First-principles data

## N3SnTi6 in Cmcm, compare: mixture
DFT (PBEsol) results
PBEsol equilibrium volume: 12.74 Å³ per atom
energy of formation ΔEf (GGA-PBEsol): -1.355 eV/atom
maximum atomic moment m_max at the PBEsol level: 0.00 Bohr magnetons